Computed values

When 3R-MoS2 (space group R3m) is calculated with r2SCAN+rVV10 and r2SCAN, the hole Fröhlich coupling constant is 0.009, the hole polaron binding energy is 0.45 meV, the effective mass of the hole polaron is 0.74 mₑ and the effective LO phonon energy ħω_LO is 50 meV.

We ran r2SCAN on zinc aluminum oxide (Zn2AlO4) (space group I4/mmm) and found that its mass density is 5.298 g/cc, its mean nearest-neighbor separation is 1.849 Å, its cell length a is 3.678 Å, its unit-cell edge length c is 10.27 Å and its mean distance between the zinc site and the 9 closest atoms is 2.412 Å.

When Na6IF12 (space group R-3) is calculated with r2SCAN, the enthalpy of formation is -2.32 eV/atom.

When radium nickel plutonium oxide (Ra2NiPuO6) (space group Fm-3m) is calculated with r2SCAN+U, the volume per atom is 14.8 A^3/atom.

When intermetallic Sm2Ru5Ga9 (space group I4/mmm) is calculated with r2SCAN, the compression modulus is 149 GPa.

When BiGaTeO6 (space group P312) is calculated with r2SCAN, the lowest Γ-point phonon frequency excluding acoustic modes (imaginary reported as negative) is 102.1 cm-1, the mean electronic dielectric constant ε_∞ is 4.659, the static refractive index n(0) averaged over directions is 2.158 and the linear birefringence (e-ray index minus o-ray index) is 0.014.

When potassium tin oxide (K2SnO3) (space group Pnma) is calculated with QSGW with the vertex, the bandgap E_g (QSGW + vertex) is 6.12 eV and the minimum vertical gap E_g,dir at the vertex-corrected QSGW level is 6.12 eV.

We ran r2SCAN on copper oxide (Cu8O7) (space group Cm) and found that its volume per atom is 11.2 A^3/atom.

When LaTe2S (space group Cmcm) is calculated with r2SCAN+rVV10, the energy of exfoliation is 24.0 meV Å⁻², the exfoliation energy per atom is 54 meV per atom, the monolayer density of states at the Fermi level is 0.16 per eV per atom, the work function of the layer is 4.85 eV and the layer thickness z_max − z_min from atomic coordinates is 8.86 Å.

We ran r2SCAN+rVV10 with HSE06 band edges on a film of XeF3 (11-1) [P2_1/c] on BaSnO3 (100) [Pm-3m] and found that its valence band lineup (XeF3 measured from BaSnO3) is -1.41 eV and its conduction band lineup (XeF3 measured from BaSnO3) is 0.241 eV.

We ran PBEsol on intermetallic Ni4CuAu (space group P-3m1) (2/2 superlattice) and found that its enthalpy of formation is 0.15 eV/atom.

We ran r2SCAN on intermetallic MgZr5In4 (space group P4/mmm) and found that its plasma frequency is 4.11 eV, its rms electron group velocity at E_F is 4.65 ×10⁵ m/s, its ρλ is 14.6 ×10⁻¹⁶ Ω m², its minimum plasma energy ħω_p is 2.41 eV, its highest plasma frequency ω_p in any direction is 4.73 eV and its electrical resistivity times electron mean free path (ρ·λ) for transport along the best axis is 11.2 ×10⁻¹⁶ Ω m².